Computed values

Crystal, Symmetry, Functional, Remark, Result
Ag6Cu3Al5Sn, Fmm2, rVV10, -, volume of the unit cell 1023 Å³; number of atoms in the cell 60
BiPS4, Ibca, optB88-vdW, -, volume of the unit cell 2332 Å³; number of formula units Z 16
Ge2ZrSiO6, Pmm2, SevenNet-0 (machine-learned potential), -, volume of the unit cell (10 atoms) 126.0 Å³; volume per atom 12.60 Å³
Ag1 Pt2 S3, P-3m1, PET-OMat-S+D3(BJ) (machine-learned potential), -, volume of the unit cell (12 atoms) 214.8 Å³
C1 Fe12 N2, P312, DFT (r2SCAN), -, volume of the unit cell (Z = 1) 161.4 Å³
Ta1 W3, Pm-3n, DFT-PBEsol, -, volume of the unit cell 131.7 Å³; number of formula units Z 2; volume per atom 16.46 Å³
Br1 I1 P2 Pb4, P2/m, PET-MAD-S 1.6 (machine-learned potential), -, volume of the unit cell 245.7 Å³; number of atoms in the cell 8; volume per atom 30.71 Å³
Ga2 Gd1 Pd9, I4₁/amd, PBE+U, -, volume of the unit cell (Z = 4) 804.5 Å³; volume per atom 16.76 Å³
Hf1 In1 Zr6, P-6m2, DFT (r2SCAN), -, volume of the unit cell (8 atoms) 183.2 Å³; volume per atom 22.91 Å³
Ge2 Se8 Si1 Sn1, P-4, hybrid DFT (HSE06), -, volume of the unit cell 351.9 Å³; number of formula units Z 1
chalcopyrite MgSiP₂, -, DFT-PBEsol, -, volume of the unit cell 331.0 Å³; number of atoms in the cell 16
Al1 Sc1 Se3 Te1 Zn1, P1, PET-OMAD-S (machine-learned potential), -, volume of the unit cell 186.6 Å³; number of atoms in the cell 7
Al2 Co1 Ni1, P4/mmm, r²SCAN+rVV10, -, volume of the unit cell (Z = 1) 45.74 Å³
Co1 O6 Ru1 V2, R3, DFT-PBEsol, doubtful, "volume of the unit cell (hexagonal axes, 30 atoms) 281.7 Å³"
Ga1 In2 S3, Immm, PET-OMat-S (machine-learned potential), -, volume of the unit cell 264.1 Å³; number of atoms in the cell 12
Hf1 Nb1 Se2 Te2, P3m1, rVV10, -, volume of the unit cell 160.7 Å³; number of formula units Z 1
As1 Na1 S2 Sc2, R3m, DFT (r2SCAN), -, volume of the unit cell (hexagonal axes) 371.3 Å³; number of atoms in the cell 18
C1 Ca2 Cu2 Ge2, C2/m, hybrid DFT (HSE06), -, volume of the unit cell (14 atoms) 248.3 Å³; volume per atom 17.73 Å³
Al2 As1 P1, R3m, DFT-PBEsol, -, volume of the unit cell (hexagonal axes) 260.5 Å³; number of formula units Z 3
O8 P2 Tl2 Zr1, P-3, DFT (r2SCAN), -, volume of the unit cell 220.9 Å³; number of atoms in the cell 13; volume per atom 16.99 Å³
Ac1 N1 O2 Zr1, Pnma, DFT-PBEsol, -, volume of the unit cell (20 atoms) 287.4 Å³
Fe1 Li2 O8 P2 V1, P2₁/m, r²SCAN+U, -, volume of the unit cell 291.5 Å³; number of atoms in the cell 28
Cd3SnSe4, I-42m, WC, -, volume of the unit cell (16 atoms) 482.3 Å³
rutile SnO2, P42/mnm, DFT-PBEsol, -, volume of the unit cell 73.11 Å³; number of formula units Z 2
Fe5 Ga1, P4/mmm, DFT-PBEsol, doubtful, volume of the unit cell 67.45 Å³; number of formula units Z 1
Ca1 Cl4 Cs2, I4/mmm, WC, -, volume of the unit cell 481.2 Å³; number of formula units Z 2; volume per atom 34.37 Å³
Cd1 Hg1 Se1 Te1, P3m1, DFT (r2SCAN), -, volume of the unit cell 129.1 Å³; number of atoms in the cell 4
orthorhombic SnSe, Pnma, r²SCAN+D3, -, volume of the unit cell 218.0 Å³; number of formula units Z 4
LaTcO3, Pnma, DFT (r2SCAN), -, volume of the unit cell (20 atoms) 255.4 Å³
Co1 Cu2 Se4 Sn1, C2, PET-OMat-S (machine-learned potential), -, volume of the unit cell 371.5 Å³; number of atoms in the cell 16; volume per atom 23.22 Å³
Gd1 Ge1 Re4 Si1, Cmmm, DFT (r2SCAN), -, volume of the unit cell (Z = 4) 457.5 Å³
Ni12 Sb3 Si1, P4/mmm, DFT (r2SCAN), -, volume of the unit cell (Z = 1) 192.5 Å³